InOBr [#59], electron transport; r2SCAN + SOC; S at carrier concentration 1e+18 cm⁻³ and T = 300 K -334 μV K⁻¹; S at carrier concentration 1e+19 cm⁻³ and T = 300 K -152 μV K⁻¹; S at carrier concentration 1e+20 cm⁻³ and T = 300 K -42 μV K⁻¹